Calculated properties

Within r2SCAN+U, the magnesium chromium niobium oxide Mg₂CrNb₂O₈ (space group P1̄, No. 2) is found to have a unit cell volume (26 atoms) of 293.5 Å³ and a volume per atom of 11.29 Å³.
Within GGA-PBEsol, InGaAl2N4 (space group C2/m) is found to have a unit cell volume (16 atoms) of 154.8 Å³.
Within r2SCAN+rVV10, alpha-K₂Hg₃Sn₂S₈ is found to have a unit cell volume (60 atoms) of 1624 Å³.
intermetallic Cu₇Sn (space group Fm3̄m, No. 225) was studied in r2SCAN+SOC, where its unit cell volume equals 408.5 Å³ and its number of atoms in the cell equals 32.
Within HSE06+D3, C₄H₅NO₄S (space group P1̄, No. 2) is found to have a unit cell volume (Z = 2) of 301.7 Å³.
Within revTPSS, WC-type hafnium monosulfide is found to have a unit cell volume of 33.66 Å³, a number of atoms in the cell of 2 and a volume per atom of 16.83 Å³.
the copper lead fluoride CuPbF₆ (space group P3̄, No. 147) was studied in GGA-PBEsol (remark: doubtful), where its unit cell volume (Z = 3) equals 346.2 Å³ and its volume per atom equals 14.42 Å³.
Cd₄MgS₄Te (space group Imm2, No. 44) was studied in PET-OMAD-S (machine-learned potential), where its unit cell volume equals 519.2 Å³ and its number of formula units Z equals 2.